U6Co12Ge4C (space group Im-3m, No. 229) was studied in r2SCAN, where its E_above_hull equals 0.0 meV/atom, its cohesive energy of the solid equals 5.17 eV/atom, its electronic density of states at the Fermi level N(E_F) equals 1.06 per eV per atom, its bare electronic specific heat coefficient γ equals 57.3 mJ/(mol K²), its mass density equals 12.22 g/cc and its formation enthalpy with spin-orbit coupling equals -0.318 eV/atom.
BaAgScSe3 (space group P2_1/m, No. 11) was studied in r2SCAN+rVV10, where its vibrational entropy S_vib at T = 50 K equals 35.4 J/(mol K), its vibrational entropy S_vib at T = 100 K equals 96.6 J/(mol K), its vibrational entropy S_vib at T = 200 K equals 184.8 J/(mol K), its vibrational entropy S_vib at T = 298 K equals 241.2 J/(mol K), its vibrational entropy S_vib at T = 600 K equals 343.8 J/(mol K) and its vibrational entropy S_vib at T = 1000 K equals 420.0 J/(mol K).
La2CoNi3Si4 (space group P-4m2, No. 115) was studied in r2SCAN, where its E_above_hull equals 0.0 meV/atom, its cohesive energy of the solid equals 5.27 eV/atom, its electronic density of states at the Fermi level N(E_F) equals 0.56 per eV per atom, its bare electronic specific heat coefficient γ equals 13.1 mJ/(mol K²) and its mass density equals 6.37 g/cc.
Within r2SCAN, Ta6MnAl6 (space group R-3m, No. 166) is found to have an E_above_hull of 8 meV/atom, a cohesive energy of the solid of 5.91 eV/atom, an electronic density of states at the Fermi level N(E_F) of 0.37 per eV per atom, a bare electronic specific heat coefficient γ of 11.2 mJ/(mol K²), a mass density of 10.46 g/cc and a formation enthalpy with spin-orbit coupling of -0.336 eV/atom.
Within r2SCAN, Rh2Sb (space group Pnma, No. 62) is found to have an E_above_hull of 4 meV/atom, a cohesive energy of the solid of 4.85 eV/atom, an electronic density of states at the Fermi level N(E_F) of 0.62 per eV per atom, a bare electronic specific heat coefficient γ of 4.35 mJ/(mol K²), a mass density of 11.28 g/cc and a formation enthalpy with spin-orbit coupling of -0.362 eV/atom.
Within r2SCAN, WCo2 (space group P63/mmc) is found to have an E_above_hull of 79 meV/atom, a cohesive energy of the solid of 5.73 eV/atom, an electronic density of states at the Fermi level N(E_F) of 0.82 per eV per atom, a bare electronic specific heat coefficient γ of 5.79 mJ/(mol K²), a mass density of 13.73 g/cc and a formation enthalpy with spin-orbit coupling of 0.090 eV/atom.
CrAs2 (chromium diarsenide) (space group Cmc2_1, No. 36) was studied in PBEsol+DMFT, where its Sommerfeld constant equals 4.305 mJ/(mol K²).
Within PBEsol+DMFT, HfWMn4 (space group F-43m) (+3% uniaxial strain along [111]) is found to have a Sommerfeld constant of 39.396 mJ/(mol K²).
Within r2SCAN, half-Heusler ErAuPb is found to have a C_V at 50 K of 42.0 J/(mol K), a C_V at 100 K of 63.6 J/(mol K), a C_V at 200 K of 71.7 J/(mol K), a C_V at 298 K of 73.5 J/(mol K), a C_V at 600 K of 74.4 J/(mol K) and a C_V at 1000 K of 74.7 J/(mol K).
Li5Pt2H9 (space group I4/mcm, No. 140) was studied in r2SCAN, where its C_V at 50 K equals 45 J/(mol K), its C_V at 100 K equals 96 J/(mol K), its C_V at 200 K equals 176 J/(mol K), its C_V at 298 K equals 227 J/(mol K), its C_V at 600 K equals 307 J/(mol K) and its C_V at 1000 K equals 352 J/(mol K).
Ba3Nb32VO56 (space group Pm) (element: V) was studied in a learned potential, harmonic, at constant volume, without any electrons' part, on a structure that the potential relaxed and DFT didn't, where its MLIP harmonic C_V(298 K) equals 1748 J/(mol K).
Rb2MnU3O11 (space group R-3c, No. 167) was studied in r2SCAN+U, where its vibrational entropy S_vib at T = 50 K equals 39 J/(mol K), its vibrational entropy S_vib at T = 100 K equals 128 J/(mol K), its vibrational entropy S_vib at T = 200 K equals 292 J/(mol K), its vibrational entropy S_vib at T = 298 K equals 423 J/(mol K), its vibrational entropy S_vib at T = 600 K equals 688 J/(mol K) and its vibrational entropy S_vib at T = 1000 K equals 898 J/(mol K).